CaW₂Al₄ (space group I4/mmm) was studied in DFT (r2SCAN), where its states at the Fermi level equals 0.51 per eV per atom.
Sr₂YScS₄ (space group P2/m) was studied in DFT (r2SCAN), where its states at the Fermi level equals 0.40 per eV per atom.
Within DFT (r2SCAN), Sr₂Au₇Sb (space group P-4m2) is found to have a states at the Fermi level of 0.28 per eV per atom.
Sc₄Nb₂Ge₃C₃ (space group C2/c) was studied in DFT (r2SCAN), where its states at the Fermi level equals 0.37 per eV per atom.
Within DFT (r2SCAN), Zr5Ru6Ga (space group Immm) is found to have a states at the Fermi level of 0.21 per eV per atom.
Within DFT (r2SCAN), BaMgAu₄Ga₂ (space group R-3m) is found to have a states at the Fermi level of 0.39 per eV per atom.
Within DFT (r2SCAN), WPd₇ (space group I4/mmm) is found to have a states at the Fermi level of 0.74 per eV per atom.
Sc7Sb2Te2 (space group Imm2) was studied in DFT (r2SCAN), where its states at the Fermi level equals 0.69 per eV per atom.
Within DFT (r2SCAN), Sr₄Tl₃Pb (space group I4/mmm) is found to have a states at the Fermi level of 0.46 per eV per atom.
YMg₃Cu (space group I4mm) was studied in DFT (r2SCAN), where its states at the Fermi level equals 0.61 per eV per atom.
Li₂SrCu₂As₂ (space group R-3m) was studied in DFT (r2SCAN), where its states at the Fermi level equals 0.11 per eV per atom.
Within DFT (r2SCAN), BaCa₂Mg (space group I4/mmm) is found to have a states at the Fermi level of 1.11 per eV per atom.
La3Pd2Cu3 (space group Cmcm) was studied in DFT (r2SCAN), where its states at the Fermi level equals 0.63 per eV per atom.
Within DFT (r2SCAN), NbS (space group Pnma) is found to have a states at the Fermi level of 0.67 per eV per atom.
Within r2SCAN+rVV10, La₂YZrO (space group P4/mmm) is found to have a states at the Fermi level of 0.64 per eV per atom.
LaPd₃Ga₄ (space group P4/mmm) was studied in DFT (r2SCAN), where its states at the Fermi level equals 0.48 per eV per atom.
Within DFT (r2SCAN), NiAuF (space group Pmn2₁) is found to have a states at the Fermi level of 0.27 per eV per atom.
Within DFT (r2SCAN), Yb₂RuB₆ (space group Pbam) is found to have a states at the Fermi level of 0.77 per eV per atom.
NiTe₂Se₂ (space group C2/m) was studied in r2SCAN+rVV10, where its states at the Fermi level equals 0.42 per eV per atom.
LiY₃Tl₄ (space group R-3m) was studied in DFT (r2SCAN), where its states at the Fermi level equals 0.40 per eV per atom.
Within DFT (r2SCAN), Ta₅Mo₂ (space group P-1) is found to have a states at the Fermi level of 0.97 per eV per atom.
Within r2SCAN+rVV10, AgMnTe₂ (space group P2₁/m) is found to have a states at the Fermi level of 0.39 per eV per atom.
Within DFT (r2SCAN), V₅CAs₃ (space group P6₃/mcm) is found to have a states at the Fermi level of 0.59 per eV per atom.
Within DFT (r2SCAN), LaZn₂GaGe (space group P4/nmm) is found to have a states at the Fermi level of 0.16 per eV per atom.
Within DFT (r2SCAN), LaNiCuGaSn (space group P4/nmm) is found to have a states at the Fermi level of 0.59 per eV per atom.
CaNiSiN (space group P4/nmm) was studied in DFT (r2SCAN), where its states at the Fermi level equals 0.23 per eV per atom.
MgTiCu₂ (space group P4/mmm) was studied in DFT (r2SCAN), where its states at the Fermi level equals 0.52 per eV per atom.
Ti3VS6 (space group R-3) was studied in DFT (r2SCAN), where its states at the Fermi level equals 0.44 per eV per atom.
Within DFT (r2SCAN), Mg₂NiAg (space group P4/mmm) is found to have a states at the Fermi level of 0.43 per eV per atom.
Within DFT (r2SCAN), FeCoIrGa (space group F-43m) is found to have a states at the Fermi level of 0.17 per eV per atom.
Cu₃Al (space group Pnma) was studied in DFT (r2SCAN), where its states at the Fermi level equals 0.30 per eV per atom.
ErRuGa₃ (space group Pm-3m) was studied in DFT (r2SCAN), where its states at the Fermi level equals 0.31 per eV per atom.